rhombohedral YGaLa2O6 in No. 148
functional: MACE-MPA-0 (machine-learned potential)
cell volume V (hexagonal axes): 417.2 Å³
number of formula units Z: 3
volume per atom: 13.91 Å³

rhombohedral Mn4CaBa3O12 in No. 155
functional: PBE+U
cell volume V (hexagonal axes): 740.4 Å³
number of formula units Z: 3

hexagonal Rh3SrGe2 in No. 191
functional: r2SCAN+rVV10
cell volume V: 104.4 Å³
number of atoms in the cell: 6
volume per atom: 17.40 Å³

orthorhombic Ga3Cu12Ge in No. 42
functional: PBEsol
cell volume V (64 atoms): 773.7 Å³
volume per atom: 12.09 Å³